Simulation summary

Crystal	Space group	Method	Result
SrCaCo₄GaB₃	C2, #5	PBEsol	cell volume 269.9 Å³; number of formula units Z 2
RbGdW₂O₈	C2/c, #15	r2SCAN	unit-cell volume (Z = 4) 653.3 Å³
In₂GaPSb₂	I4̄m2, #119	PBEsol	unit cell volume (Z = 2) 352.5 Å³
CsCNS	Pbcm, #57	LDA	unit cell volume (16 atoms) 374.9 Å³
Na₂Zn₂GeSn	P6̄m2, #187	r2SCAN	volume of the unit cell 127.9 Å³; number of formula units Z 1
La₃Co₂Sn₇	Cmmm, #65	PBEsol	conventional cell volume 571.7 Å³; number of formula units Z 2
Al₈C₃Ge₃	Cm, #8	PBE	volume of the unit cell 458.6 Å³; number of atoms in the cell 28; volume per atom 16.38 Å³
SrVO₃	P1̄, #2	r2SCAN+U	conventional cell volume 144.5 Å³; number of atoms in the cell 10
YIr₃Sn₂	P6mm, #183	r2SCAN	unit cell volume 119.8 Å³; number of atoms in the cell 6
LiCu₃	Pm3̄m, #221	SevenNet-l3i5 (machine-learned potential)	conventional cell volume (Z = 1) 47.52 Å³
V₄InC₂Sb	P6̄m2, #187	LDA	cell volume V (8 atoms) 102.4 Å³; volume per atom 12.80 Å³
Sr2Ag2In	C2/c	r2SCAN	conventional cell volume (Z = 4) 566.3 Å³
Mn3SnN	P-4m2	optB88-vdW	unit cell volume 62.09 Å³; number of atoms in the cell 5
LaCu3O4	Pm-3n	PBEsol	unit cell volume (16 atoms) 185.6 Å³
TiAgAl₅	Cm, #8	HSE06	cell volume 232.3 Å³; number of formula units Z 2; volume per atom 16.60 Å³
TiGeO₄	P6₃mc, #186	rigid-ion Morse (force field)	cell volume (12 atoms) 264.2 Å³
NbSi₃C₄	P3m1, #156	PET-OMAD-S (machine-learned potential)	cell volume 180.1 Å³; number of atoms in the cell 16
CoSi₂	I4/mcm, #140	r2SCAN	unit cell volume 141.9 Å³; number of formula units Z 4; volume per atom 11.83 Å³
Na₂Au	I4/mcm, #140	MACE-MPA-0 (machine-learned potential)	unit cell volume (Z = 4) 312.5 Å³
antifluorite Li₂Te	-	r2SCAN0	conventional cell volume (12 atoms) 274.0 Å³
KYSiSe₄	P2₁2₁2₁, #19	r2SCAN+rVV10	unit-cell volume (28 atoms) 775.0 Å³
TiSiO₄	Imm2, #44	rigid-ion Morse (force field)	conventional cell volume (Z = 4) 498.1 Å³
Hf₄InSn	Cmmm, #65	r2SCAN	cell volume 260.6 Å³; number of formula units Z 2; volume per atom 21.72 Å³
Rh₃Zn₂Ge	P3̄m1, #164	r2SCAN	unit cell volume (Z = 1) 80.28 Å³
PdNi₃Ge₄	Pm, #6	revPBE	volume of the conventional unit cell (Z = 1) 118.9 Å³; volume per atom 14.86 Å³
Ca₂ZnGe₃H₂	Pm, #6	PET-OMat-S (machine-learned potential)	unit cell volume (Z = 1) 142.6 Å³; volume per atom 17.82 Å³
L10 NiCu	P4/mmm, #123	SevenNet-l3i5 (machine-learned potential)	unit cell volume 22.46 Å³; number of atoms in the cell 2; volume per atom 11.23 Å³
BaRhSn	P21/c	r2SCAN	unit cell volume 352.0 Å³; number of formula units Z 4
ThOF2	P21/m	r2SCAN	unit cell volume (Z = 4) 252.0 Å³
TaRe₂	I4/mmm, #139	LDA	cell volume V 91.27 Å³; number of atoms in the cell 6
TcTe₂O₆	I4cm, #108	r2SCAN	conventional cell volume (Z = 4) 537.5 Å³
GaY₂BN₄	Pm, #6	PBEsol	unit cell volume (Z = 1) 93.68 Å³